MS2 run on cubic silver(I) phosphate finished: volume of the conventional unit cell (16 atoms) = 216.8 Å³
MACE-MPA-0 (machine-learned potential) run on SnGe2C3 (space group Imm2, orthorhombic) finished: volume of the conventional unit cell (12 atoms) = 160.0 Å³
EAM (force field) run on W5Ta (space group Cmmm, orthorhombic) finished: volume of the conventional unit cell (12 atoms) = 193.5 Å³, volume per atom = 16.13 Å³
SCAN run on CuPt-type In0.5Al0.5P finished: volume of the conventional unit cell (hexagonal axes) = 273.8 Å³, number of atoms in the cell = 12, volume per atom = 22.82 Å³
DFT (PBE) run on AlLaMgO4 (space group I4mm, tetragonal) finished: volume of the conventional unit cell = 172.8 Å³, number of atoms in the cell = 14
DFT (PBEsol) run on Zn2Ag2Au3 (space group C2/m, monoclinic) finished: volume of the conventional unit cell (Z = 2) = 224.6 Å³
DFT (r2SCAN) run on ordered V3Sn0.5Si0.5 (space group Pm-3, cubic) finished: volume of the conventional unit cell (8 atoms) = 111.3 Å³, volume per atom = 13.91 Å³
MACE-MPA-0 (machine-learned potential) run on Ru2Co2Hf3Si5 (space group Pmm2, orthorhombic) finished: volume of the conventional unit cell = 194.4 Å³, number of formula units Z = 1, volume per atom = 16.20 Å³